compound, symmetry, theory, result
ordered K₀.₇₅Na₀.₂₅Si, P2₁/c, r2SCAN, E_above_hull 0.0 meV per atom; cohesion energy 2.92 eV per atom; density ρ 1.71 g/cm³
LaPd2SiP, I4mm, r2SCAN, intensity reflection coefficient at 450 nm 44 %; intensity reflection coefficient at 550 nm 43 %; intensity reflection coefficient at 633 nm 43 %; intensity reflection coefficient at 650 nm 44 %
C₆H₁₃FO₅, P2₁, r²SCAN+rVV10, m*_h (15° off [101]) 3.0 m0; m*_h (24° off [101̄]) 9.9 m0; effective mass of holes in the b direction 30 m0
Mg₂Au₂Zn, P4/mbm, r2SCAN, PDOS(E_F) of gold 5d orbitals per eV per atom of Au 0.042; PDOS(E_F) of zinc 3d orbitals per eV per atom of Zn 0.005